DFT results

DFT (r2SCAN) gives CaTmCuSe₃ (#63) a unit cell volume (24 atoms) of 545.3 Å³.
DFT (PBE) predicts that Dy₂PdPt₃In₂ (#115) has a unit cell volume of 157.4 Å³ and a number of formula units Z of 1.
AM05 predicts that cesium antimony iodide (Cs₃Sb₂I₉) (#164) has a conventional cell volume of 671.2 Å³, a number of atoms in the cell of 14 and a volume per atom of 47.94 Å³.
r2SCAN+rVV10 gives Cs2BeGeTe4 (Fddd) a cell volume (64 atoms) of 2482 Å³.
r2SCAN+rVV10 predicts that PbO (P-1) has a volume of the unit cell (12 atoms) of 255.6 Å³ and a volume per atom of 21.30 Å³.
DFT-LDA predicts that Zr2MoAu (Fm-3m) has a unit-cell volume of 291.0 Å³ and a number of formula units Z of 4.
PBE+D3(BJ) gives W₂SnS₆ (#156) a unit cell volume of 169.1 Å³, a number of atoms in the cell of 9 and a volume per atom of 18.79 Å³.
DFT (r2SCAN) gives fluorite-type strontium chloride (#225) (remark: doubtful: two programs disagree under PBEsol) a volume of the conventional unit cell (12 atoms) of 342.2 Å³.
hybrid DFT (HSE06) gives Pt2SnO6 (P21/c) a volume of the conventional unit cell (Z = 2) of 199.6 Å³.
OFR2 gives Ta2Ti2GeSi (P4mm) a unit cell volume of 93.95 Å³ and a number of atoms in the cell of 6.
MACE-MPA-0 (machine-learned potential) predicts that Bi₂FeAlO₆ (#12) has a volume of the conventional unit cell (Z = 2) of 243.0 Å³ and a volume per atom of 12.15 Å³.
DFT-LDA gives TlCuTiN₂ (#115) a conventional cell volume (Z = 1) of 77.58 Å³.
r2SCAN+rVV10 predicts that Ta₂SiO₇ (#15) has a unit cell volume (40 atoms) of 477.2 Å³.
r2SCAN+rVV10 predicts that Y₅TeSe₄ (#166) has a cell volume (hexagonal axes) of 739.5 Å³, a number of formula units Z of 3 and a volume per atom of 24.65 Å³.
hybrid DFT (HSE06) predicts that delta-MoN (P63mc) has a cell volume (Z = 8) of 157.2 Å³.
BEEF-vdW gives Hf₂Pd₃Ag (#99) a cell volume V (6 atoms) of 106.8 Å³.
DFT (r2SCAN) predicts that YMoSe₃ (#12) has a unit cell volume (Z = 4) of 440.4 Å³.
RPBE gives C15 GdFe2 (Fd-3m) a cell volume V of 409.4 Å³, a number of formula units Z of 8 and a volume per atom of 17.06 Å³.
MACE-MPA-0 (machine-learned potential) predicts that Ba₂SnGe (#38) has a cell volume V of 293.6 Å³, a number of formula units Z of 2 and a volume per atom of 36.70 Å³.
PET-MAD-S 1.6 (machine-learned potential) gives Ti2Mo2CN (Imm2) a unit cell volume (12 atoms) of 148.9 Å³ and a volume per atom of 12.41 Å³.
DFT (r2SCAN) predicts that Y₁₆TiMo₁₅O₄₈ (#2) has a conventional cell volume (Z = 1) of 968.0 Å³ and a volume per atom of 12.10 Å³.
DFT (r2SCAN) gives RuMo2Si6 (P-3m1) a unit cell volume (Z = 1) of 137.8 Å³ and a volume per atom of 15.31 Å³.
DFT (r2SCAN) predicts that ZnMnO₂ (#156) has a unit cell volume (4 atoms) of 49.48 Å³.
DFT (r2SCAN) gives Hf4Zr4N (P3m1) a unit cell volume (9 atoms) of 187.2 Å³.